Simulation summary

Q: What does r2SCAN with spin–orbit coupling give for conduction-band electrons in zinc disulfate (space group P1̄)?
A: The 600 K Seebeck coefficient when doped to 1e+18 carriers per cubic centimeter is -508 μV K⁻¹, the 600 K Seebeck coefficient when doped to 1e+19 carriers per cubic centimeter is -312 μV K⁻¹ and the 600 K Seebeck coefficient when doped to 1e+20 carriers per cubic centimeter is -135 μV K⁻¹.

Task: estimate the r2SCAN with spin–orbit coupling result for holes in beta-PbO2 (space group P42/mnm) (remark: The undoped crystal's own electrons and holes change the coefficient by 10 μV/K or more up to 10²⁰ per cm³ at 300 K, up to 10²¹ at 600 K and up to 10²¹ at 900 K, and the second set's often at heavier doping and lower temperature too. Those values, of which some even have their sign reversed, hang on the overlap, and on giving electrons and holes the same relaxation time. r2SCAN can close a real gap).
Answer: 600 K Seebeck coefficient when doped to 1e+18 carriers per cubic centimeter -21 μV K⁻¹, 600 K Seebeck coefficient when doped to 1e+19 carriers per cubic centimeter -19 μV K⁻¹, 600 K Seebeck coefficient when doped to 1e+20 carriers per cubic centimeter 4 μV K⁻¹ and 600 K Seebeck coefficient when doped to 1e+21 carriers per cubic centimeter 122 μV K⁻¹

Task: estimate the HSE06 with spin–orbit coupling result for conduction-band electrons in BaVO₃Cl (space group Pnma).
Answer: 600 K Seebeck coefficient when doped to 1e+18 carriers per cubic centimeter -716 μV K⁻¹, 600 K Seebeck coefficient when doped to 1e+19 carriers per cubic centimeter -517 μV K⁻¹, 600 K Seebeck coefficient when doped to 1e+20 carriers per cubic centimeter -320 μV K⁻¹ and 600 K Seebeck coefficient when doped to 1e+21 carriers per cubic centimeter -129 μV K⁻¹

Q: What does HSE06 with spin–orbit coupling give for conduction-band electrons in niobium tetratelluride (space group P4/mcc)?
A: The 600 K Seebeck coefficient when doped to 1e+18 carriers per cubic centimeter is -11 μV K⁻¹, the 600 K Seebeck coefficient when doped to 1e+19 carriers per cubic centimeter is -11 μV K⁻¹, the 600 K Seebeck coefficient when doped to 1e+20 carriers per cubic centimeter is -11 μV K⁻¹ and the 600 K Seebeck coefficient when doped to 1e+21 carriers per cubic centimeter is -6 μV K⁻¹.